First-principles data

[DFT-r2SCAN] Ba2Pd7 [R-3m] (remark: metallic, and in good metals electrons carry most of the heat): Pugh's ductility index (B/G) = 2.91, longitudinal sound velocity vL = 3.91 km/s, transverse speed of sound = 1.90 km/s, mean sound velocity vm = 2.13 km/s, characteristic Debye temperature Θ = 233 K, minimum lattice thermal conductivity κ_min = 0.58 W/m-K
[DFT-r2SCAN] Fe2P-type Pt2Ge (remark: metallic, and in good metals electrons carry most of the heat): Pugh's ductility index (B/G) = 5.78, longitudinal sound velocity vL = 3.77 km/s, transverse speed of sound = 1.41 km/s, mean sound velocity vm = 1.60 km/s, characteristic Debye temperature Θ = 192 K, minimum lattice thermal conductivity κ_min = 0.59 W/m-K
[DFT-r2SCAN] Ni2Cu2Zn [C2/m, monoclinic] (remark: metallic, and in good metals electrons carry most of the heat): Pugh's ductility index (B/G) = 2.81, longitudinal sound velocity vL = 5.36 km/s, transverse speed of sound = 2.63 km/s, mean sound velocity vm = 2.96 km/s, characteristic Debye temperature Θ = 393 K, minimum lattice thermal conductivity κ_min = 1.2 W/m-K
[r2SCAN+rVV10] AlSb2Se2Cl4 [P-1, triclinic]: Pugh's ductility index (B/G) = 2.40, longitudinal sound velocity vL = 2.45 km/s, transverse speed of sound = 1.27 km/s, mean sound velocity vm = 1.42 km/s, characteristic Debye temperature Θ = 137 K, minimum lattice thermal conductivity κ_min = 0.29 W/m-K
[DFT-r2SCAN] Y3Mg3Au2Zn [P-62m] (remark: metallic, and in good metals electrons carry most of the heat): Pugh's ductility index (B/G) = 2.46, longitudinal sound velocity vL = 4.09 km/s, transverse speed of sound = 2.10 km/s, mean sound velocity vm = 2.35 km/s, characteristic Debye temperature Θ = 248 K, minimum lattice thermal conductivity κ_min = 0.58 W/m-K
[DFT-r2SCAN] scheelite-type lithium ytterbium fluoride: Pugh's ductility index (B/G) = 2.61, longitudinal sound velocity vL = 4.74 km/s, transverse speed of sound = 2.38 km/s, mean sound velocity vm = 2.67 km/s, characteristic Debye temperature Θ = 352 K, minimum lattice thermal conductivity κ_min = 1.0 W/m-K
[DFT-r2SCAN] α-BaTi(PO4)2: Pugh's ductility index (B/G) = 1.52, longitudinal sound velocity vL = 5.91 km/s, transverse speed of sound = 3.50 km/s, mean sound velocity vm = 3.87 km/s, characteristic Debye temperature Θ = 480 K, minimum lattice thermal conductivity κ_min = 1.2 W/m-K
[DFT-r2SCAN] Mg2Ir3P [R-3m, rhombohedral] (remark: metallic, and in good metals electrons carry most of the heat): Pugh's ductility index (B/G) = 2.26, longitudinal sound velocity vL = 5.13 km/s, transverse speed of sound = 2.70 km/s, mean sound velocity vm = 3.02 km/s, characteristic Debye temperature Θ = 364 K, minimum lattice thermal conductivity κ_min = 0.96 W/m-K
[DFT-r2SCAN] Nb13In3 [Amm2, orthorhombic] (remark: metallic, and in good metals electrons carry most of the heat): Pugh's ductility index (B/G) = 3.73, longitudinal sound velocity vL = 4.97 km/s, transverse speed of sound = 2.21 km/s, mean sound velocity vm = 2.49 km/s, characteristic Debye temperature Θ = 279 K, minimum lattice thermal conductivity κ_min = 0.74 W/m-K
[DFT-r2SCAN] NiCu3Al4 [P4/mmm, tetragonal] (remark: metallic, and in good metals electrons carry most of the heat): Pugh's ductility index (B/G) = 2.79, longitudinal sound velocity vL = 6.08 km/s, transverse speed of sound = 3.00 km/s, mean sound velocity vm = 3.36 km/s, characteristic Debye temperature Θ = 431 K, minimum lattice thermal conductivity κ_min = 1.2 W/m-K
[DFT-r2SCAN] W2CuAl5 [P4/mmm] (remark: metallic, and in good metals electrons carry most of the heat): Pugh's ductility index (B/G) = 1.43, longitudinal sound velocity vL = 6.33 km/s, transverse speed of sound = 3.80 km/s, mean sound velocity vm = 4.21 km/s, characteristic Debye temperature Θ = 514 K, minimum lattice thermal conductivity κ_min = 1.3 W/m-K
[DFT-r2SCAN] LaCu3 [Pnma, orthorhombic] (remark: metallic, and in good metals electrons carry most of the heat): Pugh's ductility index (B/G) = 3.84, longitudinal sound velocity vL = 3.85 km/s, transverse speed of sound = 1.69 km/s, mean sound velocity vm = 1.91 km/s, characteristic Debye temperature Θ = 219 K, minimum lattice thermal conductivity κ_min = 0.60 W/m-K
[DFT-r2SCAN] MnFe14Co [Cmmm, orthorhombic] (remark: metallic, and in good metals electrons carry most of the heat): Pugh's ductility index (B/G) = 2.25, longitudinal sound velocity vL = 5.88 km/s, transverse speed of sound = 3.10 km/s, mean sound velocity vm = 3.47 km/s, characteristic Debye temperature Θ = 453 K, minimum lattice thermal conductivity κ_min = 1.3 W/m-K
[DFT-r2SCAN] RhZn3 [I4/mmm, tetragonal] (remark: metallic, and in good metals electrons carry most of the heat): Pugh's ductility index (B/G) = 2.60, longitudinal sound velocity vL = 4.97 km/s, transverse speed of sound = 2.51 km/s, mean sound velocity vm = 2.81 km/s, characteristic Debye temperature Θ = 352 K, minimum lattice thermal conductivity κ_min = 0.98 W/m-K
[DFT-r2SCAN] InSn5 [P-1, triclinic] (remark: metallic, and in good metals electrons carry most of the heat): Pugh's ductility index (B/G) = 2.25, longitudinal sound velocity vL = 3.38 km/s, transverse speed of sound = 1.78 km/s, mean sound velocity vm = 1.99 km/s, characteristic Debye temperature Θ = 197 K, minimum lattice thermal conductivity κ_min = 0.43 W/m-K
[DFT-r2SCAN] ScMgZn [P-62m, hexagonal] (remark: metallic, and in good metals electrons carry most of the heat): Pugh's ductility index (B/G) = 1.80, longitudinal sound velocity vL = 5.49 km/s, transverse speed of sound = 3.10 km/s, mean sound velocity vm = 3.45 km/s, characteristic Debye temperature Θ = 380 K, minimum lattice thermal conductivity κ_min = 0.89 W/m-K